Computed values

compound, space group, theory, result
Mg3PtN, Pm-3m, r2SCAN, interband ε2 at 0.5 eV 2.3; interband ε2 at 0.75 eV 3.2; interband ε2 at 1 eV 8.3; interband ε2 at 1.25 eV 10; interband ε2 at 1.5 eV 7.6; interband ε2 at 2 eV 8.1
Ca3RhPd, Fmmm, r2SCAN, interband ε2 at 3 eV 8.2; interband ε2 at 5 eV 4.8
monoclinic Dy3Sc2S7, C2/m, r2SCAN, interband ε2 at 0.5 eV 4.0; interband ε2 at 0.75 eV 3.6; interband ε2 at 1 eV 4.2; interband ε2 at 1.25 eV 4.2; interband ε2 at 1.5 eV 3.0; interband ε2 at 2 eV 0.54
Sc4AuGa3, P4/mmm, r2SCAN, interband ε2 at 3 eV 13; interband ε2 at 5 eV 8.8
Sr2Zn3Ga, Fmmm, r2SCAN, interband ε2 at 0.5 eV 93; interband ε2 at 0.75 eV 38; interband ε2 at 1 eV 27; interband ε2 at 1.25 eV 23; interband ε2 at 1.5 eV 18; interband ε2 at 2 eV 6.4
tetragonal ordered Ba0.25Sr0.75In, P4/mmm, r2SCAN, interband ε2 at 0.5 eV 48; interband ε2 at 0.75 eV 32; interband ε2 at 1 eV 19; interband ε2 at 1.25 eV 20; interband ε2 at 1.5 eV 17; interband ε2 at 2 eV 12
tetragonal Cr4MnAl, P4/mmm, r2SCAN, interband ε2 at 0.5 eV 29; interband ε2 at 0.75 eV 19; interband ε2 at 1 eV 18; interband ε2 at 1.25 eV 20; interband ε2 at 1.5 eV 24; interband ε2 at 2 eV 19
orthorhombic Mg6NiCu5, Immm, r2SCAN, interband ε2 at 3 eV 5.4; interband ε2 at 5 eV 3.5
tetragonal BaMnAgP, P4/nmm, r2SCAN, interband ε2 at 0.5 eV 64; interband ε2 at 0.75 eV 31; interband ε2 at 1 eV 24; interband ε2 at 1.25 eV 12; interband ε2 at 1.5 eV 10; interband ε2 at 2 eV 7.4
tetragonal Ba2SrBi2, P4/mbm, r2SCAN+rVV10, interband ε2 at 0.5 eV 9.9; interband ε2 at 0.75 eV 6.9; interband ε2 at 1 eV 4.4; interband ε2 at 1.25 eV 5.5; interband ε2 at 1.5 eV 5.4; interband ε2 at 2 eV 7.5
hexagonal ZrPdGa, P-6m2, r2SCAN, interband ε2 at 3 eV 15; interband ε2 at 5 eV 12
tetragonal CuAu5Bi4, I4, r2SCAN, interband ε2 at 3 eV 11; interband ε2 at 5 eV 5.3
rhombohedral Ti3Mo3Sb2, R32, r2SCAN, interband ε2 at 3 eV 20; interband ε2 at 5 eV 8.4
monoclinic CaLaPd, P2_1/c, r2SCAN, interband ε2 at 0.5 eV 54; interband ε2 at 0.75 eV 39; interband ε2 at 1 eV 28; interband ε2 at 1.25 eV 24; interband ε2 at 1.5 eV 20; interband ε2 at 2 eV 12
MnNi6Al, P4/mmm, r2SCAN, interband ε2 at 3 eV 13; interband ε2 at 5 eV 6.8
orthorhombic Pd8Bi4S, Pmm2, r2SCAN, interband ε2 at 0.5 eV 96; interband ε2 at 0.75 eV 65; interband ε2 at 1 eV 48; interband ε2 at 1.25 eV 36; interband ε2 at 1.5 eV 27; interband ε2 at 2 eV 21